* AuTa4 (space group No. 69): MACE-MPA-0 (machine-learned potential) unit cell volume (Z = 4) 363.0 Å³
* CuO (space group P42/mmc): SevenNet-0 (machine-learned potential) volume of the conventional unit cell (Z = 2) 44.43 Å³
* Co6SrO11 (space group No. 194): r²SCAN+U unit cell volume 344.9 Å³, number of atoms in the cell 36
* ordered Sr0.5Ba0.5ZrO3 (space group No. 123): PBEsol unit-cell volume 143.7 Å³, number of atoms in the cell 10, volume per atom 14.37 Å³
* TaSiC2 (space group No. 186): MACE-MPA-0 (machine-learned potential) cell volume 99.78 Å³, number of formula units Z 2
* Ga7Ti8IrO28 (space group P1): HSE06 conventional cell volume 550.0 Å³, number of formula units Z 1, volume per atom 12.50 Å³
* Co4Sm3Si16 (space group No. 139): PBE volume of the unit cell (Z = 2) 745.2 Å³, volume per atom 16.20 Å³
* MoNbAlO7 (space group No. 2): r²SCAN+rVV10 unit-cell volume (Z = 2) 220.6 Å³, volume per atom 11.03 Å³
* AlLiFr2As2 (space group No. 72): r²SCAN+rVV10 conventional cell volume (Z = 4) 717.1 Å³
* NbCuSiSb (space group Cmcm): r²SCAN+rVV10 volume of the unit cell 279.4 Å³, number of atoms in the cell 16, volume per atom 17.46 Å³
* BiLuH2O2S2 (space group No. 6): MACE-MPA-0 (machine-learned potential) unit-cell volume (8 atoms) 131.2 Å³
* TiTa2HfSi2 (space group No. 26): HSE06 unit cell volume 196.8 Å³, number of formula units Z 2
* Ir2La2O7 (space group No. 227): r2SCAN conventional cell volume (88 atoms) 1156 Å³
* Rh3CoLa2As4 (space group No. 115): r2SCAN cell volume 184.3 Å³, number of atoms in the cell 10
* chalcopyrite magnesium silicon phosphide: LDA cell volume 325.0 Å³, number of formula units Z 4
* WYbO4 (space group No. 65): r2SCAN volume of the conventional unit cell (12 atoms) 153.5 Å³
* Au4Rh3Pt2 (space group No. 42): BEEF-vdW cell volume 597.4 Å³, number of formula units Z 4
* PdNi6Si4 (space group P3m1): r2SCAN unit cell volume 131.8 Å³, number of atoms in the cell 11
* Ti8BaO16 (space group No. 2): r²SCAN+U cell volume (25 atoms) 307.2 Å³, volume per atom 12.29 Å³
* cubic mercuric fluoride: PET-MAD-S 1.6 (machine-learned potential) unit cell volume 170.9 Å³, number of atoms in the cell 12
* In5P4Sb (space group No. 8): r2SCAN volume of the conventional unit cell 548.5 Å³, number of formula units Z 2
* ordered Ag2Te0.5Se2.5 (space group No. 87): HSE06 unit cell volume 437.8 Å³, number of atoms in the cell 20
* VPbS3 (space group No. 221): PBEsol cell volume V (5 atoms) 97.61 Å³
* AlCu2Pt3 (space group No. 65): r2SCAN cell volume V 327.8 Å³, number of atoms in the cell 24
* VCrRbF6 (space group No. 74): r2SCAN cell volume V 551.9 Å³, number of formula units Z 4, volume per atom 15.33 Å³
* TbCsS2 (space group No. 194): r²SCAN+rVV10 volume of the conventional unit cell 230.1 Å³, number of atoms in the cell 8
* Sn4Ge2Se3Te3 (space group No. 10): LDA unit cell volume 318.2 Å³, number of atoms in the cell 12
* GeAsS (space group No. 164): r²SCAN+D4 unit cell volume (Z = 2) 128.8 Å³, volume per atom 21.47 Å³
* CuGdO3 (space group No. 167): r2SCAN unit cell volume (hexagonal axes) 325.2 Å³, number of formula units Z 6
* Bi12GeO20 (space group No. 197): PBEsol unit-cell volume 1036 Å³, number of formula units Z 2
* WSSe (space group No. 164): LDA cell volume 109.7 Å³, number of formula units Z 2
* Be2Si2P3Bi (space group C2): PET-OMAD-S (machine-learned potential) cell volume V 295.4 Å³, number of formula units Z 2